Simulation summary

Compound; System; Method; Remark; Formation energy E^f[X^q] at q = +1 [eV]; Formation energy E^f[X^q] at q = 0 [eV]; Formation energy E^f[X^q] at q = -1 [eV]; Formation energy E^f[X^q] at q = -2 [eV]; Formation energy E^f[X^q] at q = -3 [eV]
amorphous Ta₀.₂₈₅₇O₀.₇₁₄₃; Bi replacing Ta (BiTa), mean over sites, Fermi level at the valence band's top, against rhombohedral Bi and bcc Ta; r2SCAN meta-GGA; "the same calculation in HSE06 failed its lab check; a learned potential made the glass"; 7.48; 8.26; 9.59; 10.26; 14.24